Simulation summary

- Zr3Al2O (P4132): r²SCAN unit cell volume 400.0 Å³, number of atoms in the cell 24
- BaGeTeO6 (No. 188): PBEsol unit cell volume (18 atoms) 262.6 Å³
- Au2SbAsTe2 (No. 14): r2SCAN+rVV10 unit cell volume (24 atoms) 626.4 Å³
- Zn2SnSiO6 (Cm): PBE unit cell volume 248.0 Å³, number of atoms in the cell 20